Computed values

Crystal, Space group, Theory, Volume of the unit cell (24 atoms) [Å³]
Cu4MnTiO6, Cm, r²SCAN+U, 282.7